Q: What does r²SCAN give for eta-carbide Mo3Mn3C?
A: The V/N is 13 A^3/atom.